Simulation summary

With PBEsol+DMFT, we obtain for ZnFe$_{3}$S$_{4}$ (P$\bar{4}$3m) (remark: not the ground state) an electronic heat capacity coefficient γ of 47.000 mJ/(mol K²).
Calculations on AuCoSe$_{2}$ (P6$_{3}$/mmc) (lattice parameters set to AuCoS$_{2}$ values) with PBEsol+DMFT yield an electronic heat capacity coefficient γ of 2.444 mJ/(mol K²).
Calculations on Pd$_{2}$PtF$_{9}$ (P321) with PBEsol+DMFT yield an electronic heat capacity coefficient γ of 30.97 mJ/(mol K²).
With PBEsol+DMFT, we obtain for Ni2Cu (Immm) an electronic heat capacity coefficient γ of 41.31 mJ/(mol K²).